Calculated properties

Calculations on MgBeSi2As4 (space group I-42m) (temperature: 300) with Boltzmann equation in PET-MAD, on a structure that the potential relaxed and DFT didn't yield an average lattice thermal conductivity at 300 K from the Boltzmann transport equation with a machine-learned potential of 43.99 W/m·K, a lattice contribution to the thermal conductivity at 300 K, maximum over all directions (Boltzmann transport, machine-learnt potential) of 47.77 W/m·K, a Boltzmann-transport lattice thermal conductivity κl along the poorest-conducting direction at 300 K from a machine-learned force field of 36.44 W/m·K, a max-to-min anisotropy ratio of the phonon thermal conductivity at 300 K from BTE calculations with a machine-learned force field of 1.31, an isotopically pure mean κL at 300 K (MLIP, BTE) of 44.57 W/m·K and an average phonon broadening relative to mode frequency at 300 K from the BTE with a machine-learning force field of 0.41 %.
Calculations on Cs2PbSn (space group I4122) (temperature: 300) with Boltzmann equation in PET-MAD, on a structure that the potential relaxed and DFT didn't yield an average lattice thermal conductivity at 300 K from the Boltzmann transport equation with a machine-learned potential of 0.25 W/m·K, a lattice contribution to the thermal conductivity at 300 K, maximum over all directions (Boltzmann transport, machine-learnt potential) of 0.25 W/m·K, a Boltzmann-transport lattice thermal conductivity κl along the poorest-conducting direction at 300 K from a machine-learned force field of 0.24 W/m·K, a max-to-min anisotropy ratio of the phonon thermal conductivity at 300 K from BTE calculations with a machine-learned force field of 1.04, an isotopically pure mean κL at 300 K (MLIP, BTE) of 0.25 W/m·K and an average phonon broadening relative to mode frequency at 300 K from the BTE with a machine-learning force field of 3.60 %.
Calculations on Tl2BaTe2 (space group R-3m) (temperature: 300) with Boltzmann equation in PET-MAD, on a structure that the potential relaxed and DFT didn't yield an average lattice thermal conductivity at 300 K from the Boltzmann transport equation with a machine-learned potential of 0.62 W/m·K, a lattice contribution to the thermal conductivity at 300 K, maximum over all directions (Boltzmann transport, machine-learnt potential) of 0.67 W/m·K, a Boltzmann-transport lattice thermal conductivity κl along the poorest-conducting direction at 300 K from a machine-learned force field of 0.53 W/m·K, a max-to-min anisotropy ratio of the phonon thermal conductivity at 300 K from BTE calculations with a machine-learned force field of 1.27, an isotopically pure mean κL at 300 K (MLIP, BTE) of 0.62 W/m·K and an average phonon broadening relative to mode frequency at 300 K from the BTE with a machine-learning force field of 4.60 %.
Calculations on CaPtIr2O6 (space group C2/m) (temperature: 300) with Boltzmann equation in PET-MAD, on a structure that the potential relaxed and DFT didn't yield an average lattice thermal conductivity at 300 K from the Boltzmann transport equation with a machine-learned potential of 19.73 W/m·K, a lattice contribution to the thermal conductivity at 300 K, maximum over all directions (Boltzmann transport, machine-learnt potential) of 29.92 W/m·K, a Boltzmann-transport lattice thermal conductivity κl along the poorest-conducting direction at 300 K from a machine-learned force field of 3.84 W/m·K, a max-to-min anisotropy ratio of the phonon thermal conductivity at 300 K from BTE calculations with a machine-learned force field of 7.79, an isotopically pure mean κL at 300 K (MLIP, BTE) of 19.98 W/m·K and an average phonon broadening relative to mode frequency at 300 K from the BTE with a machine-learning force field of 0.70 %.
With Boltzmann equation in PET-MAD, on a structure that the potential relaxed and DFT didn't, we obtain for CsLiSc2Si4O12 (space group C2/m) (temperature: 300) an average lattice thermal conductivity at 300 K from the Boltzmann transport equation with a machine-learned potential of 7.05 W/m·K, a lattice contribution to the thermal conductivity at 300 K, maximum over all directions (Boltzmann transport, machine-learnt potential) of 10.36 W/m·K, an isotopically pure mean κL at 300 K (MLIP, BTE) of 7.09 W/m·K, a proportion of lattice thermal conductivity due to interband phonon tunnelling at 300 K (Boltzmann transport, machine-learned interatomic potential) of 7.10 % and a relative weight of the four-phonon channel in the scattering of phonons that carry heat, from MLIP-based Boltzmann transport at 300 K of 5.3 %.
With Boltzmann equation in PET-MAD, on a structure that the potential relaxed and DFT didn't, we obtain for ZnBeS2 (space group P3m1) (temperature: 300) an average lattice thermal conductivity at 300 K from the Boltzmann transport equation with a machine-learned potential of 28.03 W/m·K, a lattice contribution to the thermal conductivity at 300 K, maximum over all directions (Boltzmann transport, machine-learnt potential) of 30.25 W/m·K, a Boltzmann-transport lattice thermal conductivity κl along the poorest-conducting direction at 300 K from a machine-learned force field of 23.59 W/m·K, a max-to-min anisotropy ratio of the phonon thermal conductivity at 300 K from BTE calculations with a machine-learned force field of 1.28, an isotopically pure mean κL at 300 K (MLIP, BTE) of 30.22 W/m·K and an average phonon broadening relative to mode frequency at 300 K from the BTE with a machine-learning force field of 0.70 %.
Calculations on BaSn2Ta4O13 (space group Cm) (temperature: 300) with Boltzmann equation in PET-MAD, on a structure that the potential relaxed and DFT didn't yield an average lattice thermal conductivity at 300 K from the Boltzmann transport equation with a machine-learned potential of 1.51 W/m·K, a lattice contribution to the thermal conductivity at 300 K, maximum over all directions (Boltzmann transport, machine-learnt potential) of 1.85 W/m·K, a Boltzmann-transport lattice thermal conductivity κl along the poorest-conducting direction at 300 K from a machine-learned force field of 1.23 W/m·K, a max-to-min anisotropy ratio of the phonon thermal conductivity at 300 K from BTE calculations with a machine-learned force field of 1.51, an isotopically pure mean κL at 300 K (MLIP, BTE) of 1.51 W/m·K and an average phonon broadening relative to mode frequency at 300 K from the BTE with a machine-learning force field of 4.72 %.
Calculations on Ca3WO6 (space group R-3) (temperature: 300) with Boltzmann equation in PET-MAD, on a structure that the potential relaxed and DFT didn't yield an average lattice thermal conductivity at 300 K from the Boltzmann transport equation with a machine-learned potential of 6.32 W/m·K, a lattice contribution to the thermal conductivity at 300 K, maximum over all directions (Boltzmann transport, machine-learnt potential) of 6.40 W/m·K, a Boltzmann-transport lattice thermal conductivity κl along the poorest-conducting direction at 300 K from a machine-learned force field of 6.17 W/m·K, a max-to-min anisotropy ratio of the phonon thermal conductivity at 300 K from BTE calculations with a machine-learned force field of 1.04, an isotopically pure mean κL at 300 K (MLIP, BTE) of 6.35 W/m·K and an average phonon broadening relative to mode frequency at 300 K from the BTE with a machine-learning force field of 1.81 %.
With Boltzmann equation in PET-MAD, on a structure that the potential relaxed and DFT didn't, we obtain for copper(I) sulfide (Cu2S) (space group P43212) (temperature: 300) an average lattice thermal conductivity at 300 K from the Boltzmann transport equation with a machine-learned potential of 1.11 W/m·K, a lattice contribution to the thermal conductivity at 300 K, maximum over all directions (Boltzmann transport, machine-learnt potential) of 1.21 W/m·K, a Boltzmann-transport lattice thermal conductivity κl along the poorest-conducting direction at 300 K from a machine-learned force field of 0.89 W/m·K, a max-to-min anisotropy ratio of the phonon thermal conductivity at 300 K from BTE calculations with a machine-learned force field of 1.36, an isotopically pure mean κL at 300 K (MLIP, BTE) of 1.11 W/m·K and an average phonon broadening relative to mode frequency at 300 K from the BTE with a machine-learning force field of 6.16 %. When Cu2S (phase not stated) is measured, the thermal conductivity is 0.00418 W/(cm K) (293.2 K, electrical conductivity 370 S/cm).